r2SCAN run on AgBa₄LiC₂O₁₀ in I4̄2m finished: static dielectric constant = 16
r²SCAN+rVV10 run on P6₃/mmc K₃P(101̄0) with an I4̄ Ti₃Ge(101) overlayer (remark: this method failed a lab check: work of separation) finished: separation work = 1.34 J/m²
PET-OMat-S (machine-learned potential) run on Mo3Zn in Pm-3n, W substituting for Mo, 1 in 24 finished: substitution energy E_sub = 0.2 eV
r²SCAN+rVV10 run on In₂ScRbCl₆ in R3̄ finished: E_form = -1.9 eV/atom